Calculated properties

DFT-PBEsol gives Hf3O (P-31m) a total magnetic moment per atom of 0.00 μ_B/atom.
DFT (LDA) predicts that NaPtBi (P6_3/mmc) has a total magnetic moment per atom of 0.00 μ_B/atom.
DFT-r2SCAN gives KMn2Cu2AsSe2 (P4mm) a total magnetic moment per atom of 0.00 μ_B/atom.
DFT-r2SCAN gives VCoRhGe (I-4m2) a total magnetic moment per atom of 0.25 μ_B/atom.
DFT-r2SCAN gives alpha-Na2MgPb a total magnetic moment per atom of 0.00 μ_B/atom.
r2SCAN+rVV10 predicts that Pb3TaF11 (Fmmm) has a total magnetic moment per atom of 0.00 μ_B/atom.
DFT-r2SCAN gives TiVCr (I4mm) a total magnetic moment per atom of 0.00 μ_B/atom.
DFT-r2SCAN predicts that V3Rh2Ir (Ima2) has a total magnetic moment per atom of 0.14 μ_B/atom.
r2SCAN+rVV10 gives MnGaCr2Te6 (R3) a total magnetic moment per atom of 1.00 μ_B/atom.
r2SCAN+U gives CeAsO4 (P2_1/c) a total magnetic moment per atom of 0.17 μ_B/atom.
LAK gives BiVCl6 (R-3) a total magnetic moment per atom of 0.25 μ_B/atom.
DFT (LDA) gives MnCo2FeN (P4/mmm) a total magnetic moment per atom of 1.21 μ_B/atom.
DFT-r2SCAN gives LaMn2B6 (Immm) a total magnetic moment per atom of 0.00 μ_B/atom.
DFT-r2SCAN predicts that ScZrNi10 (Pmmm) has a total magnetic moment per atom of 0.29 μ_B/atom.
r2SCAN+U gives CsCoMn2O6 (C2/m) (remark: the magnetic order is undecided) a total magnetic moment per atom of 0.60 μ_B/atom.
DFT-r2SCAN gives Nb5Cr (Cmmm) a total magnetic moment per atom of 0.00 μ_B/atom.